First-principles data

stannite Cu2HgGeS4 in I-42m, -2.25% uniaxial strain along [110], other dimensions held by r2SCAN => lowest q = 0 optical phonon frequency ν<sub>opt</sub> (minus sign if imaginary) 41.04 cm⁻¹
Zn<sub>2</sub>ScHf in Fm-3m, cell parameters taken from HfTiZn<sub>2</sub> by PET-OMAD-S (machine-learned potential) => lowest q = 0 optical phonon frequency ν<sub>opt</sub> (minus sign if imaginary) 168.8 cm⁻¹